Compound	Space group	Functional	Result
CsLiZnF4	P4/mmm, no. 123	DFT-PBE	unit cell volume 120.7 Å³; number of atoms in the cell 7
SrZn5	P6/mmm, no. 191	vdW-DF2	unit cell volume (6 atoms) 130.4 Å³
Sr3V2S8	R-3m, no. 166	DFT-r2SCAN	unit cell volume (hexagonal axes) 950.8 Å³; number of formula units Z 3; volume per atom 24.38 Å³
Mg2NiIr5B2	P4/mbm, no. 127	DFT-r2SCAN	unit cell volume (20 atoms) 252.6 Å³
Ni7Al2O10	Pmma	r2SCAN+U	unit cell volume 700.0 Å³; number of formula units Z 4
Ag2CrO4	Fd-3m, no. 227	DFT-r2SCAN	unit cell volume 726.9 Å³; number of formula units Z 8; volume per atom 12.98 Å³
Ga2Al4P3Sb3	P-4m2, no. 115	r2SCAN+D4	unit cell volume 291.5 Å³; number of atoms in the cell 12; volume per atom 24.29 Å³
TiSi3C4	P-4m2, no. 115	PET-OMat-S (machine-learned potential)	unit cell volume (8 atoms) 89.55 Å³
WPdSi	Fmm2, no. 42	PET-MAD-S 1.6 (machine-learned potential)	unit cell volume (12 atoms) 170.8 Å³
2H-AlN	-	PBE+D3(BJ)	unit cell volume 41.94 Å³; number of atoms in the cell 4; volume per atom 10.49 Å³
FeAl2O4	I41/amd	r2SCAN+U	unit cell volume (28 atoms) 271.0 Å³; volume per atom 9.680 Å³
Pb3TiO6	R3, no. 146	DFT-r2SCAN	unit cell volume (hexagonal axes) 413.7 Å³; number of formula units Z 3
Ca2MnO3	Immm, no. 71	r2SCAN+U	unit cell volume (12 atoms) 153.6 Å³
Gd3CoAu5	R-3	PBE+U	unit cell volume (hexagonal axes, 54 atoms) 1164 Å³
Er2CTe	P63/mmc, no. 194	r2SCAN+rVV10	unit cell volume (Z = 2) 170.1 Å³
Y2IrAgAl4	Amm2	DFT-r2SCAN	unit cell volume 308.3 Å³; number of formula units Z 2
PtNiAl2	I-4m2, no. 119	DFT-HSE06	unit cell volume 105.5 Å³; number of formula units Z 2
NbAuAl	P63/mmc	DFT-r2SCAN	unit cell volume 100.2 Å³; number of formula units Z 2
ZrWGeSi3	P4mm	DFT-r2SCAN	unit cell volume 91.65 Å³; number of formula units Z 1
C8H2I3NO4Pb	P31, no. 144	r2SCAN+rVV10	unit cell volume (Z = 3) 912.0 Å³
ScHf3	Pm-3m, no. 221	DFT-r2SCAN	unit cell volume (Z = 1) 90.88 Å³
Ga3Al4P6Bi	R3m, no. 160	PET-MAD-S 1.6 (machine-learned potential)	unit cell volume (hexagonal axes, Z = 3) 914.8 Å³
HfNiGe	Pnma, no. 62	r2SCAN+rVV10	unit cell volume 179.8 Å³; number of atoms in the cell 12; volume per atom 14.99 Å³
TaNbO5	P2/m	DFT-r2SCAN	unit cell volume (Z = 2) 194.7 Å³